Calculated properties

Within DFT (r2SCAN), neutral C_i in ZrMnPt2 [P4/mmm, tetragonal] (simulation box of 32 atoms) is found to have a largest host-atom relaxation distance of 0.170 Å.
Within DFT (r2SCAN), neutral Pd_i in PdAg15 [P-6m2, hexagonal] (simulation box of 32 atoms) is found to have a largest host-atom relaxation distance of 0.563 Å.
A neutral La vacancy in LaZrGe [P4/nmm] (24-atom cell) was studied in DFT (r2SCAN), where its largest host-atom relaxation distance equals 0.185 Å.